Computed values

| formula | symmetry | system | method | onset of empty surface states below the bulk CB edge [eV] | scalar surface stress ½ Tr f (positive if tensile) [N/m] |
|---|---|---|---|---|---|
| RuAsTe | P2_1/c, No. 14 | (100) facet, Te termination above Ru | r²SCAN | 0.72 | 1.3 |